* Rh2La2Sb (P4/mbm): r2SCAN states at Fermi level with spin-orbit coupling 0.63 per eV per atom
* LiSn (P2/m): r2SCAN states at Fermi level with spin-orbit coupling 0.26 per eV per atom